monoclinic GaAl3InBAs6 (space group Cm) by GAM -> volume of the unit cell (24 atoms) 559.2 Å³
tetragonal Y-Pd-Al compound YPd5Al4 (space group P4/mmm) by HSE03 -> volume of the unit cell 155.1 Å³, number of formula units Z 1